Computed values

| formula | symmetry | system | theory | result |
|---|---|---|---|---|
| monoclinic VTa2S6 | Cm, #8 | - | r2SCAN+rVV10 | quadrupole coupling size (V) 4.69 MHz; highest NQR line (V) 1.00 MHz |
| trigonal Ga3Sr3Ge2SbO14 | P321, #150 | - | SevenNet-l3i5 (machine-learned potential) | elastic constant C44 44.75 GPa; Poisson's ratio (Hill average) 0.310; longitudinal speed of sound in a polycrystal 5.458 km/s; transverse speed of sound in a polycrystal 2.864 km/s; elastic Debye temperature 395.0 K |
| orthorhombic TaCaBaN3 | Cmcm, #63 | - | HSE | computed band gap 2.95 eV |
| TiN(001) on LaAlO3(10−14) (rhombohedral perovskite structure) | - | - | r2SCAN+rVV10 with HSE06 band edges | electron barrier 0.80 eV |
| Zr3Al3Si2C4 | P-3m1 | on the lattice of Ti3Al3Si2C4 | GGA-PBEsol | density of states within about 0.4 eV of the Fermi level 0.292 states/eV per atom |
| Ag2W2O7 | P-1 | holes | HSE06 with spin–orbit coupling | highest power factor over relaxation time (300 K) 10 ×10¹⁰ W/(m K² s); highest power factor over relaxation time (600 K) 14 ×10¹⁰ W/(m K² s); highest power factor over relaxation time (900 K) 14 ×10¹⁰ W/(m K² s) |
| orthorhombic BaV2O8Se | Pnma, #62 | - | r²SCAN | energy above hull 0.0 meV/atom; cohesive energy 5.38 eV/atom; density 4.36 g/cm³ |
| cubic SnCuRhSc | F-43m, #216 | - | r²SCAN | electrons per atom (filled shells, Sn 5s) 1.3; band centre from the Fermi level (filled shells, Sn 5s) -8.48 eV; electrons per atom (filled shells, Sn 5p) 3.2; band centre from the Fermi level (filled shells, Sn 5p) -3.63 eV |
| BaSrAuGa | R3m | on the lattice of BaSrIrGa | HSEsol | density of states within about 0.2 eV of the Fermi level 0.737 states/eV per atom; mean Fermi velocity 3.385 10⁵ m/s |
| film of TaSb2(20-1) on PbSe(110) | - | - | r2SCAN+rVV10 | shortest distance across 2.72 Å |
| monoclinic ZrOSCl6 | P2_1/c, #14 | - | r2SCAN+rVV10 shifted to the HSE06 gap | refractive index at 589 nm (at 35° from a) 1.76; refractive index at 589 nm (along b) 1.91; refractive index at 589 nm (at 10° from c) 1.94 |
| ScNbNi2Sn2 | Pmn21 | - | r2SCAN with spin–orbit coupling | r2SCAN gap with the coupling 0.41 eV |